{"compound": "TiV2O4", "space_group": "Imma", "system": "temperature: 300, grain: 50", "method": "HSE", "relative contribution of four-phonon processes to the scattering of heat-carrying modes at 300 K, from the Boltzmann transport equation with HSE06 [%]": 13.2, "phonon mean-free-path at a normalised accumulated thermal conductivity of 0.5 at 300 K (Peierls–Boltzmann equation, HSE06) [nm]": 33.1, "ratio of polycrystalline to single-crystal lattice thermal conductivity for 50 nm grains at 300 K in HSE06 [%]": 55}
{"compound": "CuZnF4", "space_group": "C2/m", "system": "temperature: 300", "method": "HSE", "relative contribution of four-phonon processes to the scattering of heat-carrying modes at 300 K, from the Boltzmann transport equation with HSE06 [%]": 9.8, "phonon mean-free-path at a normalised accumulated thermal conductivity of 0.5 at 300 K (Peierls–Boltzmann equation, HSE06) [nm]": 11.2}